Q: What does hybrid DFT (HSE06) give for lead sesquioxide (Pb2O3) (#14)?
A: The cell volume (Z = 4) is 312.0 Å³ and the volume per atom is 15.60 Å³.

Q: What does DFT (LDA) give for Mg2Y (Fd-3m)?
A: The cell volume is 582.3 Å³ and the number of formula units Z is 8.

Q: What does PET-OMat-S (machine-learned potential) give for V3Pd2Pt (P4/mmm)?
A: The cell volume (6 atoms) is 85.28 Å³ and the volume per atom is 14.21 Å³.

Q: What does PET-OMat-S (machine-learned potential) give for TiTaGe2Si2 (#5)?
A: The cell volume (12 atoms) is 184.5 Å³.

Task: estimate the SOGGA11 result for GeSi11 (P31m).
Answer: cell volume 241.0 Å³ and number of atoms in the cell 12

Task: estimate the r2SCAN+U result for magnesium cobalt pyrophosphate (MgCoP2O7) (#2).
Answer: cell volume 239.4 Å³ and number of formula units Z 2

Q: What does DFT (PBEsol) give for AgAu3Al4S2Te6 (#1)?
A: The cell volume (Z = 1) is 433.9 Å³.

Task: estimate the DFT (r2SCAN) result for Ca2AsF3 (#17).
Answer: cell volume 396.7 Å³ and number of atoms in the cell 24

Task: estimate the r2SCAN+rVV10 result for Ca2Ti2SnO8 (#12).
Answer: cell volume (26 atoms) 332.0 Å³

Task: estimate the rev-vdW-DF2 result for antimony selenide (Sb2Se3) (#164).
Answer: cell volume 139.0 Å³ and number of formula units Z 1

Q: What does DFT (r2SCAN) give for La6AgSb5 (C2/m)?
A: The cell volume (24 atoms) is 835.7 Å³ and the volume per atom is 34.82 Å³.

Q: What does r2SCAN+rVV10 give for Ti2Mo2Se7Te (#6)?
A: The cell volume (12 atoms) is 261.9 Å³.